When monoclinic RbHTeO3 (space group #7) is calculated with r2SCAN, the unit cell volume is 226.9 Å³, the number of atoms in the cell is 12 and the volume per atom is 18.91 Å³.
When chalcopyrite copper aluminium disulphide is calculated with PBE, the unit cell volume (16 atoms) is 300.5 Å³.
When orthorhombic vanadium iridium boride V2IrB2 (space group #65) is calculated with r2SCAN, the unit cell volume (Z = 2) is 100.2 Å³ and the volume per atom is 10.02 Å³.
When tetragonal zirconium gallium silicide Zr4GaSi (space group #97) is calculated with r2SCAN+SOC, the unit cell volume (12 atoms) is 238.5 Å³.
When orthorhombic barium copper scandium sulfide BaCuScS3 (space group #63) is calculated with HSE06, the unit cell volume (Z = 4) is 513.1 Å³.
We ran r2SCAN on triclinic niobium vanadium oxide NbVO5 (space group #2) and found that its unit cell volume (14 atoms) is 181.6 Å³.
We ran PBEsol on HfZrPt12In2 (space group I4/mmm) and found that its unit cell volume is 508.7 Å³ and its number of atoms in the cell is 32.
When rhombohedral Ga3AlAs3Bi (space group #160) is calculated with PET-MAD-S 1.6 (machine-learned potential), the unit cell volume (hexagonal axes) is 599.2 Å³ and the number of formula units Z is 3.
We ran r2SCAN on orthorhombic Sc2Se3 (scandium sesquiselenide) (space group #71) and found that its unit cell volume (10 atoms) is 245.9 Å³ and its volume per atom is 24.59 Å³.
When rhombohedral ScAlO3 (scandium orthoaluminate) (space group #160) is calculated with SevenNet-0 (machine-learned potential), the unit cell volume (hexagonal axes) is 159.6 Å³ and the number of formula units Z is 3.
We ran r2SCAN on orthorhombic Sc2Rh3Au3 intermetallic (space group #47) and found that its unit cell volume (Z = 1) is 128.7 Å³.
When tetragonal rubidium potassium sulfide RbK5S3 (space group #119) is calculated with r2SCAN+rVV10, the unit cell volume is 612.9 Å³ and the number of atoms in the cell is 18.
When NbBr5 (space group P-1) is calculated with SCAN, the unit cell volume is 389.5 Å³ and the number of atoms in the cell is 12.
When orthorhombic scandium iridium hydride ScIrH3 (space group #63) is calculated with PBEsol, the unit cell volume is 172.4 Å³, the number of atoms in the cell is 20 and the volume per atom is 8.620 Å³.
We ran r2SCAN on rhombohedral magnesium gallium tin oxide MgGa2SnO6 (space group #146) and found that its unit cell volume (hexagonal axes) is 312.1 Å³, its number of atoms in the cell is 30 and its volume per atom is 10.40 Å³.
We ran r2SCAN on monoclinic gold bismuth oxide AuBiO2 (space group #11) and found that its unit cell volume is 140.2 Å³ and its number of formula units Z is 2.